{"compound": "Y3Au2Al3", "space_group": "P-62m", "method": "DFT-r2SCAN", "plasma frequency [eV]": 3.94, "rms Fermi velocity [×10⁵ m/s]": 4.79, "resistivity times mean free path [×10⁻¹⁶ Ω m²]": 16.7, "lowest plasma frequency [eV]": 2.72, "highest plasma frequency [eV]": 5.63, "resistivity times mean free path along best axis [×10⁻¹⁶ Ω m²]": 8.08}
{"compound": "Sc2Ru5GaSi2", "space_group": "P4/mbm", "method": "DFT-r2SCAN", "plasma frequency [eV]": 3.47, "rms Fermi velocity [×10⁵ m/s]": 3.26, "resistivity times mean free path [×10⁻¹⁶ Ω m²]": 15.0, "lowest plasma frequency [eV]": 2.58, "highest plasma frequency [eV]": 4.78, "resistivity times mean free path along best axis [×10⁻¹⁶ Ω m²]": 8.84}
{"compound": "Ru₃Rh", "space_group": "Pmmn", "method": "DFT-r2SCAN", "plasma frequency [eV]": 7.00, "rms Fermi velocity [×10⁵ m/s]": 5.41, "resistivity times mean free path [×10⁻¹⁶ Ω m²]": 5.76, "lowest plasma frequency [eV]": 6.72, "highest plasma frequency [eV]": 7.30, "resistivity times mean free path along best axis [×10⁻¹⁶ Ω m²]": 5.04}
{"compound": "Sc₅W₂C₇", "space_group": "Cmmm", "method": "DFT-r2SCAN", "plasma frequency [eV]": 2.53, "rms Fermi velocity [×10⁵ m/s]": 3.95, "resistivity times mean free path [×10⁻¹⁶ Ω m²]": 34.8, "lowest plasma frequency [eV]": 1.34, "highest plasma frequency [eV]": 2.99, "resistivity times mean free path along best axis [×10⁻¹⁶ Ω m²]": 25.0}
{"compound": "MgZnGa6", "space_group": "P4/mmm", "method": "DFT-r2SCAN", "plasma frequency [eV]": 6.63, "rms Fermi velocity [×10⁵ m/s]": 10.7, "resistivity times mean free path [×10⁻¹⁶ Ω m²]": 12.6, "lowest plasma frequency [eV]": 5.69, "highest plasma frequency [eV]": 7.06, "resistivity times mean free path along best axis [×10⁻¹⁶ Ω m²]": 11.5}
{"compound": "V₆WFe₅", "space_group": "Immm", "method": "DFT-r2SCAN", "plasma frequency [eV]": 3.78, "rms Fermi velocity [×10⁵ m/s]": 3.02, "resistivity times mean free path [×10⁻¹⁶ Ω m²]": 11.3, "lowest plasma frequency [eV]": 3.64, "highest plasma frequency [eV]": 3.93, "resistivity times mean free path along best axis [×10⁻¹⁶ Ω m²]": 10.5}
{"compound": "V₈Cr₂Mn", "space_group": "C2/m", "method": "DFT-r2SCAN", "plasma frequency [eV]": 3.85, "rms Fermi velocity [×10⁵ m/s]": 2.67, "resistivity times mean free path [×10⁻¹⁶ Ω m²]": 10.1, "lowest plasma frequency [eV]": 3.40, "highest plasma frequency [eV]": 4.09, "resistivity times mean free path along best axis [×10⁻¹⁶ Ω m²]": 8.45}
{"compound": "ScPtGe", "space_group": "P6₃mc", "method": "DFT-r2SCAN", "plasma frequency [eV]": 4.84, "rms Fermi velocity [×10⁵ m/s]": 5.55, "resistivity times mean free path [×10⁻¹⁶ Ω m²]": 12.9, "lowest plasma frequency [eV]": 4.79, "highest plasma frequency [eV]": 4.87, "resistivity times mean free path along best axis [×10⁻¹⁶ Ω m²]": 12.4}
{"compound": "Y₃Mg₃Ag₂Zn", "space_group": "P6̄2m", "method": "DFT-r2SCAN", "plasma frequency [eV]": 3.50, "rms Fermi velocity [×10⁵ m/s]": 4.03, "resistivity times mean free path [×10⁻¹⁶ Ω m²]": 18.0, "lowest plasma frequency [eV]": 2.72, "highest plasma frequency [eV]": 4.68, "resistivity times mean free path along best axis [×10⁻¹⁶ Ω m²]": 9.93}
{"compound": "Y₅Ru₄Pd", "space_group": "P4/mmm", "method": "DFT-r2SCAN", "plasma frequency [eV]": 5.11, "rms Fermi velocity [×10⁵ m/s]": 6.40, "resistivity times mean free path [×10⁻¹⁶ Ω m²]": 12.7, "lowest plasma frequency [eV]": 4.86, "highest plasma frequency [eV]": 5.23, "resistivity times mean free path along best axis [×10⁻¹⁶ Ω m²]": 11.8}
{"compound": "Sr₂Mg₆Ge₃", "space_group": "P6̄2m", "method": "DFT-r2SCAN", "plasma frequency [eV]": 2.36, "rms Fermi velocity [×10⁵ m/s]": 4.23, "resistivity times mean free path [×10⁻¹⁶ Ω m²]": 39.5, "lowest plasma frequency [eV]": 1.71, "highest plasma frequency [eV]": 3.29, "resistivity times mean free path along best axis [×10⁻¹⁶ Ω m²]": 21.3}
{"compound": "Ca₄Ga₃Sn", "space_group": "Pmm2", "method": "DFT-r2SCAN", "plasma frequency [eV]": 2.94, "rms Fermi velocity [×10⁵ m/s]": 4.22, "resistivity times mean free path [×10⁻¹⁶ Ω m²]": 25.9, "lowest plasma frequency [eV]": 1.62, "highest plasma frequency [eV]": 3.73, "resistivity times mean free path along best axis [×10⁻¹⁶ Ω m²]": 18.2}